DFT results

compound, space group, functional, result
Co2P (dicobalt phosphide), Fm-3m, LDA, conventional cell volume 130.2 Å³; number of formula units Z 4; volume per atom 10.85 Å³
BaCaMo2O8, I-4, r2SCAN, conventional cell volume 357.3 Å³; number of atoms in the cell 24; volume per atom 14.89 Å³
2H-tungsten(IV) telluride, -, r²SCAN+rVV10, volume of the conventional unit cell (Z = 2) 154.4 Å³; volume per atom 25.74 Å³
Hg2PCl2, C2/m, r²SCAN+rVV10, unit cell volume 471.2 Å³; number of formula units Z 4
TiZr2CrN4, R3m, PBEsol, unit-cell volume (hexagonal axes) 246.8 Å³; number of formula units Z 3
BeHgS2, I-42d, TPSS, volume of the unit cell 313.4 Å³; number of formula units Z 4
HfSiC2, Pmc21, r2SCAN, cell volume 101.3 Å³; number of atoms in the cell 8
W3Fe2C, P4132, PBE, unit cell volume (24 atoms) 307.4 Å³
NaTaF6 (sodium hexafluorotantalate), Fm-3m, PET-MAD-S 1.6 (machine-learned potential), unit-cell volume (32 atoms) 578.6 Å³
Cu3InSe4, I-42m, r2SCAN, unit cell volume 355.8 Å³; number of atoms in the cell 16
SrPt3In2, P6/mmm, r2SCAN, cell volume 125.6 Å³; number of formula units Z 1
Cu3AsSe4, Pmn21, r2SCAN, conventional cell volume 341.4 Å³; number of formula units Z 2